Compound; Space group; System; Functional; Remark; Result; measured
clinopyroxene CaMgGe2O6; -; -; DFT-r2SCAN; -; "high-frequency dielectric constant ε_∞ 3.17; ionic contribution to the dielectric constant 5.98; refractive index n 1.78; birefringence δ 0.044; electronic zero-frequency reflectivity R(0) 0.079; α_el 12.3 Å³ per formula unit"; -
β-V2O5; P21/m; neutral V vacancy, site 2e at 0.2 0.25 0.4, V-rich; r²SCAN+rVV10; -; defect formation energy 11.31 eV; -
Gd2 O6 U1; Immm, no. 71; -; r²SCAN shifted to the HSE06 gap; -; "refractive index n_a at 589 nm 2.39; refractive index for 589 nm light polarised parallel to the b-axis 2.37; refractive index at 589 nm for light polarized along c 2.42"; -
stannite-type Cu2FeGeS4; -; (001) surface, terminated by a half layer of Cu, with 2 S beneath; DFT-r2SCAN; -; isotropic surface stress f (tensile positive) -0.2 N/m; -
Pmmn RuB2(110) on I-4 ZnGa2S4(100); -; -; r²SCAN+rVV10 with HSE06 band edges; this method failed a lab check: a barrier's change between two metals on one substrate; "n-SBH 1.51 eV; p-SBH 2.06 eV"; -
Ga1 Rh1 Ru1 Zr1; F-43m, no. 216; -; HSEsol; -; lowest ω_opt(Γ) (< 0 if imaginary) 189.0 cm^-1; -
AcAg2Ge2; I4/mmm; -; DFT-r2SCAN; -; "free-carrier plasma frequency 4.41 eV; rms electron group velocity at E_F 8.01 ×10⁵ m/s; product of resistivity and mean free path 21.0 ×10⁻¹⁶ Ω m²; lowest free-carrier plasma energy 4.31 eV; ħω_p (max) 4.46 eV; product of bulk resistivity and mean free path (ρ_0λ) along the optimal axis 19.4 ×10⁻¹⁶ Ω m²"; -
Li2ZrO3; C2/m; -; DFT-r2SCAN; -; "electron self-trapping energy 0.66 eV; energy of the self-trapped electron level below the conduction band edge 2.10 eV; Zr-centered electron polaron level depth 2.10 eV"; -
Ba2 Nb1 Nd1 O6; Fm-3m, no. 225; positive charge carriers (holes); r²SCAN + spin-orbit coupling; -; "Seebeck coefficient (1e+18 cm⁻³ doping, 300 K) 762 μV/K; Seebeck coefficient (1e+19 cm⁻³ doping, 300 K) 564 μV/K; Seebeck coefficient (1e+20 cm⁻³ doping, 300 K) 367 μV/K; Seebeck coefficient (1e+21 cm⁻³ doping, 300 K) 181 μV/K"; -
Au1 Ba1 Ge1 Mg2; I4mm, no. 107; -; DFT-r2SCAN; -; atomic volume 24.9 Å³ per atom; -
Mn1 Pd6 Zr1; P4/mmm, no. 123; -; DFT-PBEsol; -; bulk modulus B 186 GPa; -
VNbO4; Cmm2; (100) surface, 9.9 Å film; DFT-r2SCAN; -; E_vac − E_F 4.43 eV; -
Rh1 Te1 Y1; F-43m, no. 216; conduction-band electrons; r²SCAN + spin-orbit coupling; The undoped crystal's own electrons and holes change the coefficient by 10 μV/K or more up to 10¹⁸ per cm³ at 600 K and up to 10¹⁹ at 900 K, and the second set's often at heavier doping and lower temperature too. Those values hang on the gap, and on giving electrons and holes the same relaxation time. r2SCAN usually makes a gap too narrow. HSE06 gives these bands a gap of 0.79 eV; "Seebeck coefficient (1e+18 cm⁻³ doping, 900 K) -114 μV/K; Seebeck coefficient (1e+19 cm⁻³ doping, 900 K) -417 μV/K; Seebeck coefficient (1e+20 cm⁻³ doping, 900 K) -280 μV/K; Seebeck coefficient (1e+21 cm⁻³ doping, 900 K) -135 μV/K"; -
Cu(110)/ZrSe3 monolayer junction; -; -; r²SCAN+rVV10; the sheet didn't stay whole; "unrelaxed work of adhesion 1.657 J/m^2; interfacial separation d_int 2.112 Å; work function Φ of the contact 4.464 eV; change in E_vac after adding the 2D layer 0.505 eV"; -
Se1 Zn1; R3m, no. 160; (11-20) surface, t_film = 8.0 Å; DFT-PBEsol; -; CBM depth below vacuum 3.73 eV; Se1 Zn1 (F-43m): surface electron affinity = 4.09 eV (300 K)
Cu1 O1 P1 Y1; P4/nmm, no. 129; -; DFT-r2SCAN; -; formation enthalpy -1.94 eV atom⁻¹; -
Y2Sn3; P4/m; -; DFT-r2SCAN; -; N(E_F) 0.39 per eV per atom; -
ZnTiO3(0001) (R-3)/BeS(110) (F-43m) interface; -; -; r²SCAN+rVV10; -; "interface separation energy 0.429 J/m^2; shortest distance across the interface 2.45 Å; interfacial dipole 0.401 eV"; -
VGe2/6H-SiC(0001) Schottky contact; -; -; r²SCAN with HSE06 band edges; this method failed its lab check; "n-SBH 1.20 eV; p-SBH 1.71 eV"; -
Ge2 K3 O8 U1; P-3m1, no. 164; -; r²SCAN+U; -; formation enthalpy -2.38 eV atom⁻¹; -
Ga1 Ni1 Ta1; F-43m, no. 216; (110) surface, Ga1 Ni1 Ta1-terminated, with Ga1 Ni1 Ta1 beneath; DFT-r2SCAN; -; isotropic surface stress f (tensile positive) 1.1 N/m; -
ordered ScP0.5Sb0.5; P63/mmc, no. 194; -; DFT-r2SCAN; -; "elastic constant C33 149.0 GPa; elastic constant C44 73.26 GPa; VRH Poisson's ratio 0.247; polycrystalline longitudinal sound velocity 5.798 km s⁻¹; transverse acoustic velocity v_T in polycrystalline form 3.360 km s⁻¹; Debye temperature (elastic) 396.2 K"; -
HfS2(0001) (P-3m1)/Ge(111) (Fd-3m) heterojunction; -; -; r²SCAN+rVV10 with HSE06 band edges; -; "VBM of HfS2 relative to Ge -0.904 eV; CBM of HfS2 relative to Ge 0.271 eV"; -
C13H12N2O5; P-1, no. 2; -; r²SCAN+rVV10; -; "occupation n_2p per N atom 2.5; VBM-referenced center of mass of the occupied N 2p partial DOS -6.88 eV"; -
Pt2Al; Fm-3m; -; DFT-r2SCAN; -; atomic volume 16.1 Å³ per atom; -
CsBH2F2; P-4m2; Pmm2 order with 67% unlike pairs; optB88-vdW; doubtful: it includes the strain energy of another functional's geometry; total energy with respect to the Imm2-ordered phase 5.950 meV atom⁻¹; -
Pd(001) on KCl(110) (rock salt structure); -; -; r²SCAN+rVV10; this method failed a lab check: a work of adhesion's change between two substrates; "work of interfacial separation per unit area 0.640 J/m^2; work of adhesion (limited to the metal's work of cohesion) 0.640 J/m^2; equilibrium wetting angle θ_eq 134 deg"; -
Au9 Pd1 Pt2; P4/mmm, no. 123; -; DFT-r2SCAN; -; N(E_F) 0.35 per eV per atom; -
ordered Hf0.5Ti0.5Sb0.5As0.5; P-3m1, no. 164; Mössbauer hyperfine parameters of 121Sb; DFT-r2SCAN; -; "chemical isomer shift of antimony with respect to InSb 1.38 mm/s; eQV_zz(Sb) 1.66 mm/s; Sb-site V_zz -3.79 ×10²¹ V/m²; quadrupole asymmetry parameter for antimony 0.00"; -
YBiSn2O7; Imma; -; DFT-r2SCAN; -; "G 90.6 GPa; E-modulus 233 GPa; Poisson ratio 0.29; calculated density 7.41 g/cm3; hydrostatic bulk modulus 181 GPa; A_U 0.01"; -
As1 Ca1 Mg1 Sb1 Sr1; Cmc21, no. 36; 600 K; r²SCAN+rVV10; -; "phonon frequency below which 50% of the heat is carried for a grain size of 100 nm 50 cm^-1; phonon frequency below which 90% of the heat is carried for a grain size of 100 nm 129 cm^-1"; -
CaRh4Zn8; I4/mmm; -; DFT-r2SCAN; -; "interband contribution to ε_2 at 3 eV 10; interband contribution to ε_2 at 5 eV 6.2"; -